At the r2SCAN level, AgHgF4 (I4/mcm) shows a magnetic moment per formula unit of 0.00 μB.

According to r2SCAN, NaCa2Cu2Si2 (Immm) has a total magnetization of 0.00 μB per formula unit.

At the B3LYP level, Ba7BiW8O32 (P1) (remark: the magnetic order is undecided) shows a magnetic moment per formula unit of 1.00 μB.

According to r2SCAN+rVV10, Ag2HgGeTe3S (Cm) has a magnetic moment of 0.00 μB per formula unit.

According to r2SCAN, YMnCo (Imma) has a net moment of 3.59 μB/formula unit.

According to r2SCAN, K2Sr2Ta3O10 (I4/mmm) has a net magnetic moment of 0.00 μB/formula unit.

According to r2SCAN, Y2NH3 (Pn-3m) has a magnetic moment of 0.00 μB per formula unit.

At the AM05 level, VS2 (vanadium(IV) sulfide) (Imma) (remark: another spin order may be lower) shows a total magnetization of 0.92 μB per formula unit.

At the r2SCAN+rVV10 level, CsRuCuAs2 (I-4m2) shows a total magnetic moment per formula unit of 0.00 μB.

According to r2SCAN+U, Sr2NiTaO6 (C2/c) (remark: the magnetic order is undecided) has a net moment per formula unit of 0.00 μB.

At the r2SCAN level, Ca27Po2S25 (Immm) shows a total magnetic moment of 0.00 μB per formula unit.

According to r2SCAN+rVV10, Rb4OBr2 (I4/mmm) has a magnetic moment of 0.00 μB per formula unit.

According to r2SCAN, CaFe3O4 (Pm-3m) (remark: another spin order may be lower) has a total spin moment per formula unit of 12.0 μB.

According to r2SCAN+rVV10, K3LiPu2S6 (C2/m) has a total spin moment of 8.00 μB per formula unit.

According to r2SCAN, Mn2Pd9I (P-4m2) (remark: the magnetic order is undecided) has a magnetic moment per formula unit of 0.00 μB.

According to r2SCAN, Ti2AlGe3 (Amm2) has a total magnetic moment per formula unit of 0.00 μB.

At the r2SCAN level, Y3InB (Pm-3m) shows a total magnetic moment per formula unit of 0.00 μB.

At the r2SCAN level, Co9Al7 (Pm-3m) shows a net magnetic moment of 0.00 μB/formula unit.

According to r2SCAN, WRe (P42/mmc) has a magnetic moment per formula unit of 0.00 μB.

According to r2SCAN, Ca3TiO5 (C2/m) has a magnetic moment of 0.00 μB per formula unit.

According to r2SCAN+U, CrVSiO5 (C2/c) has a total magnetic moment of 0.00 μB per formula unit.

According to r2SCAN+rVV10, Y2Tc3Si (P6_3/mmc) has a magnetic moment of 0.00 μB per formula unit.

According to r2SCAN, vacancy-ordered double perovskite cesium titanium(IV) chloride has a net moment per formula unit of 0.00 μB.

At the HSE06 level, BiCuOSe (bismuth copper selenium oxide) (P4/nmm) shows a magnetic moment of 0.00 μB/formula unit.